When Zr<sub>4</sub>Rh (space group I4/m, no. 87) is calculated with r2SCAN meta-GGA, the optical absorption per unit volume of a small spherical particle in water between 400 and 700 nm is 15 μm²/μm³ and the optical absorption per unit volume of a small spherical particle in water between 700 and 1350 nm is 4.2 μm²/μm³.

We ran PET-MAD-S 1.6 (machine-learned potential) on MgAgCd<sub>2</sub>Te<sub>4</sub> (space group Ama2, no. 40) (cell parameters taken from MgAgZn<sub>2</sub>Te<sub>4</sub>) and found that its Voigt–Reuss–Hill shear modulus is 5.39 GPa, its Hill-averaged Young's modulus is 15.70 GPa, its VRH Poisson's ratio is 0.457, its longitudinal wave velocity of the polycrystalline aggregate is 3.382 km s⁻¹, its aggregate shear-wave velocity V<sub>S</sub> is 0.953 km s⁻¹ and its θ<sub>D</sub> from the mean sound velocity is 103.7 K.

When the (112) surface plane of LaPd<sub>2</sub>Ga<sub>2</sub> (space group P4/nmm, no. 129) (PdGa termination above La<sub>2</sub>Pd<sub>2</sub>Ga<sub>2</sub>) is calculated with r2SCAN meta-GGA, the vacuum work function is 3.72 eV.

When Na<sub>5</sub>InF<sub>8</sub> (space group I-4, no. 82) is calculated with r2SCAN meta-GGA, the formation energy per atom is -2.94 eV/atom.

We ran HSE06, as a correction to r2SCAN on the (001) surface plane of Ra<sub>4</sub>Bi<sub>2</sub>RhIrO<sub>10</sub> (space group C2, no. 5) (remark: from the mean of two faces 0.9 eV apart) and found that its surface ionisation energy calculated with HSE06 is 2.71 eV and its surface electron affinity (EA) from the HSE06 hybrid functional is 1.68 eV.

When RbGeH (space group P21/m) is calculated with r2SCAN+rVV10, the energy cost of exfoliation per unit area (ΔE<sub>exf</sub>) is 21.5 meV Å⁻², the E<sub>exf</sub> per atom is 79 meV atom⁻¹, the monolayer ionization potential is 1.91 eV and the electron affinity of the monolayer is 1.41 eV.

We ran DD-RSH-CAM on V<sub>O</sub> in BaAlNbO<sub>5</sub> (space group C2/c, no. 15) (Wyckoff site 8f, x = 0.2, y = 0.43, z = 0.9) (remark: further charges may be stable) and found that its double donor level (2+/+) above E<sub>v</sub> is 4.75 eV and its double donor level (2+/+) below E<sub>c</sub> is 1.12 eV.

When Sr<sub>3</sub>AlIn<sub>2</sub> (space group P4/mmm, no. 123) is calculated with PET-OMat-S (machine-learned potential), the frequency of the lowest Γ-point optical mode (negative values denote imaginary frequencies) is 57.71 cm-1.